Simulation summary

Fe4Co3Mn (Pmmm) by PET-OMat-S (machine-learned potential) -> E_f 0.05 eV atom⁻¹
BCu3O5 (P21/c) by r²SCAN -> band-gap shift per unit pressure -16.8 meV/GPa, calculated dE_g/d ln V 1.07 eV, calculated change in the smallest direct energy gap per unit volumetric strain 0.71 eV, slope of ln(magnetic moment) vs. ln(volume) -0.81, bulk modulus 63.8 GPa
Ga(100)/Xe(111) by r²SCAN+rVV10 (remark: this method failed a lab check: work of separation) -> ideal work of separation (W_sep) 0.20 J/m²
SrAgAsO4 (Cmcm), interstitial H by r²SCAN with HSE06 band edges -> trap level Et − Ev (+/-) 2.77 eV, trap depth Ec − Et (+/-) 0.35 eV
Ca4H12Rh3 (Im-3m) by r²SCAN -> free-carrier plasma frequency 4.75 eV, √⟨v_F²⟩ 8.27 ×10⁵ m/s, electrical resistivity times electron MFP 18.6 ×10⁻¹⁶ Ω m²
CN2Nb2Ti (Cm) by HSEsol -> N(E) within ~0.2 eV of EF 0.371 states/eV per atom
InMnTi2 (P4/mmm) by r²SCAN (remark: metallic, and in good metals electrons carry most of the heat) -> B/G 1.74, P-wave velocity VP 4.92 km s⁻¹, shear-wave speed cs 2.80 km s⁻¹, average elastic wave velocity vm 3.12 km s⁻¹, Debye temperature (ΘD) 362 K, minimum lattice thermal conductivity 0.89 W/(m K)
Bi5InSr2 (Cmmm) by PET-OMat-S (machine-learned potential) -> average volume per atom 32.3 Å^3/atom